Calculated properties

## ordered InSb<sub>0.5</sub>As<sub>0.5</sub> (space group P-4m2)
DFT (PBEsol) results
unit-cell volume: 128.6 Å³
number of atoms in the cell: 4
volume per atom: 32.16 Å³

## CsCrI<sub>3</sub> (space group P6<sub>3</sub>/mmc)
DFT (PBEsol) results
volume of the unit cell: 369.2 Å³
number of formula units Z: 2

## VTe<sub>2</sub> (space group P6<sub>3</sub>mc)
r²SCAN+D3(BJ) results
unit cell volume: 155.9 Å³
number of formula units Z: 2

## VMo<sub>2</sub>Re (space group Immm)
r2SCAN meta-GGA results
unit cell volume: 117.9 Å³
number of atoms in the cell: 8

## MgCdZn<sub>2</sub>O<sub>4</sub> (space group P1)
PBE+D3 results
conventional cell volume: 106.2 Å³
number of atoms in the cell: 8

## Y<sub>2</sub>CoNi<sub>3</sub>Si<sub>3</sub>Ge (space group P-4m2)
r2SCAN meta-GGA results
unit cell volume (10 atoms): 149.2 Å³

## Ag<sub>2</sub>IrWO<sub>6</sub> (space group P2<sub>1</sub>/m)
r2SCAN meta-GGA results
unit cell volume: 266.2 Å³
number of formula units Z: 2
volume per atom: 13.31 Å³

## Au<sub>2</sub>Sn<sub>3</sub>Pb (space group P4<sub>2</sub>/mcm)
DFT (PBEsol) results
volume of the unit cell (Z = 2): 305.5 Å³